Calculated properties

Task: estimate the r2SCAN result for SrPt3Cu2 (#65).
Answer: volume of the conventional unit cell 209.2 Å³ and number of formula units Z 2

Task: estimate the MS2 result for SiSn (#187).
Answer: volume of the conventional unit cell (4 atoms) 107.8 Å³

Task: estimate the PET-OMAD-S (machine-learned potential) result for In3Ga3PSb5 (#25).
Answer: volume of the conventional unit cell 284.4 Å³ and number of formula units Z 1

Task: estimate the HSE06 result for alpha-NaVO3 (C2/c).
Answer: volume of the conventional unit cell (40 atoms) 571.8 Å³ and volume per atom 14.29 Å³

Task: estimate the r2SCAN+rVV10 result for Rb2PbF6 (#225).
Answer: volume of the conventional unit cell 652.3 Å³ and number of atoms in the cell 36

Q: What does r2SCAN give for PaPt (#63)?
A: The volume of the conventional unit cell is 179.4 Å³ and the number of formula units Z is 4.

Task: estimate the MACE-MPA-0 (machine-learned potential) result for CsRbPb2Cl3IBr2 (#25).
Answer: volume of the conventional unit cell 420.5 Å³ and number of formula units Z 1

Q: What does r2SCAN give for Er3RuC4 (#71)?
A: The volume of the conventional unit cell (16 atoms) is 213.8 Å³ and the volume per atom is 13.36 Å³.

Task: estimate the r2SCAN-L result for Co8Fe4Si3Ge (#221).
Answer: volume of the conventional unit cell 179.0 Å³, number of formula units Z 1 and volume per atom 11.19 Å³

Task: estimate the r2SCAN result for Ba3InGe (C2/m).
Answer: volume of the conventional unit cell 803.4 Å³ and number of formula units Z 4

Task: estimate the r2SCAN+U result for Ba2YFeO5 (#14).
Answer: volume of the conventional unit cell 601.9 Å³, number of formula units Z 4 and volume per atom 16.72 Å³

Task: estimate the LDA result for CaAg2In (#225).
Answer: volume of the conventional unit cell 317.1 Å³ and number of formula units Z 4

Q: What does r2SCAN give for Mo2MnB2 (#127)?
A: The volume of the conventional unit cell is 106.6 Å³, the number of atoms in the cell is 10 and the volume per atom is 10.66 Å³.

Task: estimate the PBEsol result for Ca2MgTe2S (#71).
Answer: volume of the conventional unit cell (12 atoms) 321.1 Å³

Task: estimate the PBEsol result for Ta2Ir5Si (P-62m).
Answer: volume of the conventional unit cell 708.0 Å³ and number of atoms in the cell 48

Task: estimate the rev-vdW-DF2 result for BeSe (P4/nmm).
Answer: volume of the conventional unit cell (Z = 2) 73.84 Å³ and volume per atom 18.46 Å³